compound, symmetry, case, functional, remark, result
TbMn2Si2, "I4/mmm, tetragonal", -, r2SCAN meta-GGA, -, elastic constant (C11) 145 GPa; elastic constant (C12) 52.6 GPa; elastic constant (C13) 41.2 GPa; elastic constant (C33) 193 GPa; elastic constant (C44) 90.6 GPa; elastic constant (C66) 80.0 GPa
PtAs2, "Pa-3, cubic", -, r2SCAN shifted to the HSE06 gap, -, direct absorption at 589 nm 40 per μm; efficiency of an ideal solar cell 0.5 μm thick by direct absorption 9.4 %
B7NP6, I-4m2, +1.5% biaxial strain in the (001) plane, HSE06 hybrid DFT, -, theoretical smallest direct gap 1.359 eV
Al2TiO5(1 1 0) surface, "Cmc21, orthorhombic", "outermost layer 2 O, subsurface O, from the bulk band edges", r2SCAN meta-GGA, -, surface electron affinity 3.56 eV
ScMgIrPt, F-43m, 193Ir Mössbauer spectrum, r2SCAN meta-GGA, -, isomer shift against Ir metal (Ir) 0.54 mm/s; quadrupole splitting (Ir) 0.00 mm/s
LaAuTe2, Pbcm, -, r2SCAN+rVV10, -, bulk over shear modulus 2.40; longitudinal sound speed 3.03 km/s; transverse sound speed 1.57 km/s; mean sound speed 1.75 km/s; Debye temperature 170 K; minimum lattice thermal conductivity 0.36 W/(m K)
Cu2BeSiSe4, "I-42m, tetragonal", mobile holes (h⁺), r2SCAN with spin–orbit coupling, "The undoped crystal's own electrons and holes change the coefficient by 10 μV/K or more up to 10¹⁸ per cm³ at 900 K, and the second set's often at heavier doping and lower temperature too. Those values hang on the gap, and on giving electrons and holes the same relaxation time. r2SCAN usually makes a gap too narrow. HSE06 gives these bands a gap of 1.63 eV", Seebeck coefficient at 600 K (doping 1e+18 per cm³) 627 μV/K; Seebeck coefficient at 600 K (doping 1e+19 per cm³) 431 μV/K; Seebeck coefficient at 600 K (doping 1e+20 per cm³) 246 μV/K; Seebeck coefficient at 600 K (doping 1e+21 per cm³) 113 μV/K
BaCu2Ga5, "Immm, orthorhombic", -, r2SCAN meta-GGA, -, quadrupole coupling size (Cu) 3.18 MHz; highest NQR line (Cu) 1.67 MHz